Calculated properties

Calculations on Si2C (Pm) with PET-MAD-S 1.6 (machine-learned potential) yield a cell volume V (12 atoms) of 159.0 Å³ and a volume per atom of 13.25 Å³.
Calculations on As$_{2}$OS$_{2}$ (C2/m, monoclinic) with rev-vdW-DF2 yield a cell volume V (20 atoms) of 379.0 Å³ and a volume per atom of 18.95 Å³.
Calculations on TaNbW$_{2}$B$_{4}$ (Pmm2, orthorhombic) with r²SCAN yield a cell volume V of 86.32 Å³ and a number of formula units Z of 1.
With RPBE, we obtain for Sn$_{2}$N$_{2}$S (P6$_{3}$/mmc, hexagonal) a cell volume V (10 atoms) of 162.1 Å³.